Calculated properties

Formula	Symmetry	System	Theory	Remark	Result
CSi3Sn	No. 12	neutral Si monovacancy (next to 1 C), 30-atom supercell	BLYP	-	density of states within about 0.4 eV of the Fermi level 0.282 states/eV per atom
Al2CoMnRh2Ti2	No. 115	-	TASK	doubtful: the average over energy may be far from the value at the Fermi level itself, and can even change the other way	density of states within about 0.4 eV of the Fermi level 0.415 states/eV per atom
Rh	Fm-3m	Mo substituting for Rh, 1 in 27	HSE06	-	density of states within about 0.4 eV of the Fermi level 0.866 states/eV per atom
CCrV2	No. 63	-	PBEsol	-	density of states within about 0.4 eV of the Fermi level 0.695 states/eV per atom
AuPd3	No. 139	neutral Au-on-Pd antisite defect (site 1 of 2), 32-atom supercell	HSE06	-	density of states within about 0.4 eV of the Fermi level 0.948 states/eV per atom
D022 TaPd3	I4/mmm	Mn substituting for Pd (site 1 of 2), 1 in 27	BEEF-vdW	-	density of states within about 0.4 eV of the Fermi level 0.426 states/eV per atom; spin polarisation near the Fermi level -7.82 %; net spin moment of the cell 3.38 μB; largest spin moment on one atom 3.060 μB
BC3Ga4V8	No. 160	-	PBEsol	-	density of states within about 0.4 eV of the Fermi level 0.520 states/eV per atom
Zr6Co4AgAu	I4/mmm	+0.5% uniaxial strain along [001]	HSE06	-	density of states within about 0.4 eV of the Fermi level 0.838 states/eV per atom
AlCoNbNi	No. 216	neutral Nb monovacancy, 32-atom supercell	optB88-vdW	-	density of states within about 0.4 eV of the Fermi level 0.951 states/eV per atom; spin polarisation near the Fermi level -3.65 %; net spin moment of the cell 2.315 μB; largest spin moment on one atom 0.348 μB
Sc4SnGeO4	Cmmm	-	HSE06	-	density of states within about 0.4 eV of the Fermi level 0.130 states/eV per atom
CNVZr	No. 51	-	TPSS	-	density of states within about 0.4 eV of the Fermi level 0.518 states/eV per atom
Ge9Si5Sn2	No. 160	-	GFN1-xTB (tight binding)	-	density of states within about 0.4 eV of the Fermi level 0.110 states/eV per atom
Cu2MgPd9	No. 123	-	PBEsol	-	density of states within about 0.4 eV of the Fermi level 0.896 states/eV per atom
Ga2SeY2	No. 166	I dopant on a Se site, substitution level 1/7	r²SCAN+SOC	-	density of states within about 0.4 eV of the Fermi level 0.209 states/eV per atom
In2LaSc4Te4Y	No. 107	-	PBEsol	-	density of states within about 0.4 eV of the Fermi level 0.915 states/eV per atom; highest zone-centre vibration of the computed cell 263.6 cm⁻¹
Ca3O3Se4Ta2	No. 173	keeping the Ca3Ta2O3S4 lattice	HSE06	doubtful: the average over energy may be far from the value at the Fermi level itself, and can even change the other way	density of states within about 0.4 eV of the Fermi level 0.209 states/eV per atom
Hf2Ta3Nb2C7	R-3m	Si substituting for C (next to 3 Nb and 3 Ta), 14.3% Si	PBEsol	-	density of states within about 0.4 eV of the Fermi level 0.409 states/eV per atom
Ga3Mn	No. 136	neutral Ga monovacancy (8-fold site), 32-atom supercell	PBEsol	-	density of states within about 0.4 eV of the Fermi level 0.431 states/eV per atom; spin polarisation near the Fermi level -4.14 %; net spin moment of the cell 3.395 μB; largest spin moment on one atom 1.004 μB
NiSi4Ti	No. 12	neutral B in an interstitial position, 36-atom supercell	PBEsol	-	density of states within about 0.4 eV of the Fermi level 0.336 states/eV per atom
In6PSb5	No. 47	-	HSE06	-	density of states within about 0.4 eV of the Fermi level 0.468 states/eV per atom
CoIn3	No. 136	(100) in-plane biaxial strain of -0.8%	r2SCAN	-	density of states within about 0.4 eV of the Fermi level 0.402 states/eV per atom; energy relative to the unstrained cell 1.348 meV/atom; mean in-plane stress, positive in tension -1.292 GPa
α-zirconium	No. 194	-	PBEsol	-	density of states within about 0.4 eV of the Fermi level 1.188 states/eV per atom; Drude plasma energy (mean over directions) 4.171 eV; Drude plasma energy (in the basal plane) 3.991 eV; Drude plasma energy (along c) 4.508 eV; resistivity times mean free path, ρλ (mean over directions) 12.40 10⁻¹⁶ Ω m²; resistivity times mean free path, ρλ (in the basal plane) 14.79 10⁻¹⁶ Ω m²
AlCu	P21/m	-	PBEsol	-	density of states within about 0.4 eV of the Fermi level 0.267 states/eV per atom; Drude plasma energy (mean over directions) 8.256 eV; resistivity times mean free path, ρλ (mean over directions) 8.652 10⁻¹⁶ Ω m²
MnRh2Ta	No. 123	-	TASK	-	density of states within about 0.4 eV of the Fermi level 0.521 states/eV per atom; spin polarisation near the Fermi level -50.72 %; largest spin moment on one atom 3.766 μB